Computed values

orthorhombic BaPtAl2 (Cmcm); r2SCAN; elastic modulus c44: 24.1 GPa; elastic modulus c55: 58.3 GPa; elastic modulus c66: 13.5 GPa
rhombohedral AgAuSn (R-3m); PBEsol; minimum optical phonon frequency ω_min at the Γ point (imaginary modes negative): 35.11 cm⁻¹
cubic V3CuN (Pm-3m); PBEsol; ν_VRH: 0.323; aggregate compressional wave velocity VP: 7.354 km s⁻¹; transverse wave speed cT in a polycrystalline solid: 3.759 km s⁻¹; Debye characteristic temperature from elastic data: 555.9 K
trigonal BaFeOsO6 (P312); r2SCAN+U; magnetic moment per atom: 0.00 μB/atom